Calculated properties

r2SCAN with HSE06 band edges gives interstitial Sr in SrAlF5 (P21/c) (remark: further charges may be stable) a unpaired electrons (charge +2) of 0.00, a unpaired electrons (charge +1) of 1 and a unpaired electrons (charge 0) of 2.